When CaLaPd2Al4 in Amm2 is calculated with r2SCAN, the 3p-projected electron count per Al site in the occupied bands is 2.3 and the aluminum 3p band centre (filled states only, Fermi level at zero) is -2.60 eV.
When AlCoFeMnSc₂ in P2₁/m, no. 11 (1/1 SL) is calculated with PBEsol, the N(E) within ~0.4 eV of E_F is 0.959 states/eV per atom, the spin polarization near E_F is -6.05 % and the maximum local spin moment is 1.595 Bohr magnetons.
When Ga₂Mo₂C in P6₃/mmc, no. 194 is calculated with r2SCAN, the average interband ε₂ between 800 and 2500 nm is 18.
We ran HSE06 on CoPtSbO6 in P-31c and found that its theoretical min. direct gap is 1.11 eV.
We ran r2SCAN on CaZnVO4 in Imma and found that its highest Γ-point phonon frequency of the simulation cell is 735.2 cm^-1 and its maximum local spin moment is 0.784 Bohr magnetons.
When NaAlSi in P4/nmm is calculated with r²SCAN + spin-orbit coupling (remark: The undoped crystal's own electrons and holes change the coefficient by 10 μV/K or more up to 10²¹ per cm³ at 300 K, up to 10²¹ at 600 K and up to 10²¹ at 900 K, and the second set's often at heavier doping and lower temperature too. Those values hang on the overlap, and on giving electrons and holes the same relaxation time. r2SCAN can close a real gap. HSE06 gives these bands no gap), the Seebeck coefficient along a at zero doping and T = 300 K is 41 μV/K, the Seebeck coefficient along a at zero doping and T = 600 K is 54 μV/K, the Seebeck coefficient along a at zero doping and T = 900 K is 55 μV/K, the undoped thermopower at 300 K with ∇T along c is 49 μV/K, the undoped thermopower at 600 K with ∇T along c is 68 μV/K and the undoped thermopower at 900 K with ∇T along c is 33 μV/K.
We ran r2SCAN on Sr2Pd4Bi3As in P-4m2 and found that its CIELAB lightness is 74, its CIELAB a* (+ red, − green) is 10, its CIE b* is 18 and its colour coordinate C* (CIELAB) is 21.
When Pb₂SnSi₃C₄Ge₂ in P1, no. 1 is calculated with r2SCAN, the V/N is 17.3 Å3/atom.